Simulation summary

| Formula | Symmetry | Method | Result |
|---|---|---|---|
| PtCo2Se6 | C2/m, no. 12 | r²SCAN+rVV10 | field gradient Vzz (Co) 1.84 ×10²¹ V/m²; field gradient's asymmetry (Co) 0.38; quadrupole coupling size (Co) 18.6 MHz; highest NQR line (Co) 3.94 MHz |
| H-LaBO3 | P21/m | r2SCAN | field gradient Vzz (La) -10.6 ×10²¹ V/m²; field gradient's asymmetry (La) 0.16; quadrupole coupling size (La) 52.8 MHz; highest NQR line (La) 11.3 MHz; field gradient Vzz (B) 2.67 ×10²¹ V/m²; field gradient's asymmetry (B) 0.02 |